{"compound": "trigonal InGa3P2As2", "space_group": "P3m1", "method": "DFT (PBEsol)", "unit cell volume [Å³]": 181.1, "number of atoms in the cell": 8}
{"compound": "cubic W4PtGaS8", "space_group": "F-43m", "method": "DFT (PBEsol)", "volume of the unit cell (Z = 4) [Å³]": 1000}
{"compound": "Hg2MnReO6", "space_group": "Fm-3m", "method": "DFT (PBE)", "remark": "not the ground state", "volume of the conventional unit cell (Z = 4) [Å³]": 495.0, "volume per atom [Å³]": 12.38}
{"compound": "orthorhombic aluminium tetraoxycarbide", "space_group": "Cmc21", "method": "MS-PBEl", "unit-cell volume [Å³]": 454.8, "number of atoms in the cell": 36}
{"compound": "rhombohedral TbSc4S5", "space_group": "R-3m", "method": "r2SCAN meta-GGA", "unit-cell volume (hexagonal axes) [Å³]": 551.1, "number of formula units Z": 3, "volume per atom [Å³]": 18.37}
{"compound": "monoclinic hafnium(IV) silicate", "space_group": "P2", "method": "DFT (PBEsol)", "volume of the unit cell [Å³]": 278.2, "number of formula units Z": 3}
{"compound": "monoclinic Ag2Ga2S3Te", "space_group": "C2", "method": "HSE06 hybrid DFT", "unit-cell volume [Å³]": 380.2, "number of formula units Z": 2}
{"compound": "Ag2CuAsSe4", "space_group": "I-4", "method": "GAM", "unit cell volume [Å³]": 431.0, "number of formula units Z": 2}
{"compound": "trigonal CrNiTe2", "space_group": "P-3m1", "method": "SevenNet-0 (machine-learned potential)", "volume of the conventional unit cell (Z = 1) [Å³]": 81.22, "volume per atom [Å³]": 20.30}
{"compound": "triclinic PtNi2Te3SeS2", "space_group": "P1", "method": "rev-vdW-DF2", "conventional cell volume (9 atoms) [Å³]": 179.2, "volume per atom [Å³]": 19.91}
{"compound": "tetragonal ScIrCoAl", "space_group": "I-4m2", "method": "r2SCAN meta-GGA", "unit-cell volume (Z = 2) [Å³]": 112.7}
{"compound": "monoclinic Si2GeO6", "space_group": "C2", "method": "rigid-ion Morse (force field)", "conventional cell volume (18 atoms) [Å³]": 247.4}
{"compound": "tetragonal TiRuO4", "space_group": "I41md", "method": "r2SCAN meta-GGA", "volume of the unit cell [Å³]": 252.7, "number of atoms in the cell": 24}
{"compound": "hexagonal CuNb4S8", "space_group": "P63/mmc", "method": "r2SCAN meta-GGA", "volume of the unit cell (26 atoms) [Å³]": 474.2}
{"compound": "BaCuBi2", "space_group": "Cmcm", "method": "r2SCAN+rVV10", "volume of the conventional unit cell [Å³]": 478.1, "number of formula units Z": 4}
{"compound": "BaSrO4", "space_group": "I422", "method": "r2SCAN meta-GGA", "unit cell volume (12 atoms) [Å³]": 180.9}